{"compound": "Ca2NiPd3Ga4", "space_group": "P-4m2, #115", "method": "r2SCAN", "ħω_p [eV]": 4.72, "Fermi-surface rms average of vF [×10⁵ m/s]": 5.27, "ρ0 × λ [×10⁻¹⁶ Ω m²]": 12.8, "lowest plasma frequency ωp [eV]": 4.17, "largest intraband plasma frequency [eV]": 4.98, "product of resistivity and electron mean free path along the most favourable axis [×10⁻¹⁶ Ω m²]": 10.8}
{"compound": "CsKSb", "space_group": "R-3m, #166", "method": "r2SCAN+rVV10", "max. principal κL (300 K, BTE, r2SCAN) [W/mK]": 0.54}
{"compound": "ordered ZnSiAs1.5P0.5", "space_group": "C2, #5", "system": "arsenic monovacancy, Wyckoff 4c, x = 0.25, y = 0.76, z = 0.26, in the chemical potential limit that most favors the defect", "method": "r2SCAN with HSE06 band edges", "defect formation energy of the +1 charge state for EF at the valence band edge [eV]": 1.84, "defect formation energy of the 0 charge state for EF at the valence band edge [eV]": 2.49, "defect formation energy of the -1 charge state for EF at the valence band edge [eV]": 3.26, "defect formation energy of the -2 charge state for EF at the valence band edge [eV]": 4.70, "defect formation energy of the -3 charge state for EF at the valence band edge [eV]": 6.54}
{"compound": "ZnTa2O6", "space_group": "P42/mnm", "system": "(100) surface, ending in 3 O over ZnTa2", "method": "r2SCAN", "shift of the outer O atoms toward the vacuum, relative to the slab midplane [Å]": 0.07}
{"compound": "NiRu2Cu2Al5", "space_group": "Cm, #8", "method": "HSE06", "average DOS within approximately ±0.4 eV of the Fermi level [states/eV per atom]": 0.297}
{"compound": "ordered ZnS0.8Te0.2", "space_group": "P3m1, #156", "method": "r2SCAN", "hole effective mass mh* harmonically averaged over directions [m0]": 0.327}
{"compound": "HgB2F6", "space_group": "C2/c, #15", "method": "r2SCAN+rVV10", "n-type DOS effective mass [m0]": 1.5, "effective density of states for electrons at room temperature [per cm³]": 4.4e+19, "energy distance from the lowest conduction band to the next [eV]": 1.06, "mh [m0]": 8.4, "hole density-of-states effective mass [m0]": 7.2, "NV (300 K) [per cm³]": 4.9e+20}
{"compound": "ordered WS0.5Te1.5", "space_group": "P-3m1, #164", "method": "LDA", "remark": "doubtful: the gap is so narrow that the bands may be crossed or inverted", "computed min. direct gap [eV]": 0.945}
{"compound": "La3Ru4Ge4", "space_group": "I-43m", "method": "r2SCAN", "principal component of the electric field gradient at the lanthanum site [×10²¹ V/m²]": -27.5, "EFG asymmetry (La)": 0.00, "magnitude of e²qQ/h at the La site [MHz]": 137, "highest nuclear quadrupole resonance frequency of lanthanum [MHz]": 29.4, "principal component of the electric field gradient at the ruthenium site [×10²¹ V/m²]": -2.04, "EFG asymmetry (Ru)": 0.00}
{"compound": "BaHfSi3O9", "space_group": "P-6c2, #188", "system": "silicon-site phosphorus", "method": "r2SCAN with HSE06 band edges", "(+1/-1) transition level above the valence band [eV]": 5.07, "(+1/-1) transition level below the conduction band [eV]": 1.41}
{"compound": "SrMnSi", "system": "film, in (100) orientation,, thickness: approx. 10 Å, indexing: ordered cell", "method": "HSE06", "remark": "doubtful", "work function [eV]": 3.03}
{"compound": "ZnV3O7", "space_group": "Pnma", "method": "r2SCAN+U", "principal component of the electric field gradient at the zinc site [×10²¹ V/m²]": 6.37, "EFG asymmetry (Zn)": 0.21, "magnitude of e²qQ/h at the Zn site [MHz]": 18.8, "highest nuclear quadrupole resonance frequency of zinc [MHz]": 5.59}